DFT results

1. Tb2TeS2 (Immm): r²SCAN+rVV10 (remark: 4f levels left out) calculated band gap 2.1 eV
2. Ca₆SnO₈ (Fm3̄m), spin polarisation off: r²SCAN+rVV10 shear modulus 72.4 GPa, Young's modulus 178 GPa